| formula | symmetry | method | mean free-carrier plasma frequency ωpl [eV] |
|---|---|---|---|
| LuNiGa₂ | Cmcm, orthorhombic | r2SCAN, from the Fermi surface | 4.23 |